DFT results

## LaAuGe3 (space group Cmcm)
r2SCAN results
volume of the unit cell: 427.6 Å³
number of formula units Z: 4
volume per atom: 21.38 Å³

## InAl₂P₂As (space group Imm2)
GFN1-xTB (tight binding) results
volume of the unit cell: 274.5 Å³
number of formula units Z: 2
volume per atom: 22.88 Å³

## ordered Hf₀.₅Zr₀.₅S₂ (space group P2/m)
PBE+D3(BJ) results
volume of the unit cell: 130.0 Å³
number of atoms in the cell: 6

## CuAlO2 (space group R3m)
PW91 results
volume of the unit cell (hexagonal axes, Z = 3): 138.1 Å³
volume per atom: 11.51 Å³

## TlBa₃N₃ (space group P6₃/m)
r2SCAN results
volume of the unit cell (Z = 2): 341.3 Å³

## La₂RuAg (space group P2/m)
r2SCAN results
volume of the unit cell (4 atoms): 101.4 Å³
volume per atom: 25.35 Å³

## AuCuHg₂Si₂ (space group F222)
MACE-MPA-0 (machine-learned potential) results
volume of the unit cell (Z = 4): 446.4 Å³

## SrThF₆ (space group Fm3̄m)
PET-MAD-S 1.6 (machine-learned potential) results
volume of the unit cell: 800.9 Å³
number of atoms in the cell: 32
volume per atom: 25.03 Å³

## Ta5Ga6 (space group Cmmm)
r2SCAN results
volume of the unit cell (Z = 2): 355.4 Å³
volume per atom: 16.15 Å³

## YNiAl6 (space group P4/mmm)
r2SCAN results
volume of the unit cell: 142.2 Å³
number of formula units Z: 1

## CrICl (space group C2/c)
r²SCAN+U results
volume of the unit cell (Z = 8): 712.1 Å³

## L12 TaRh3 (space group Pm-3m)
revPBE+D3 results
volume of the unit cell: 56.60 Å³
number of atoms in the cell: 4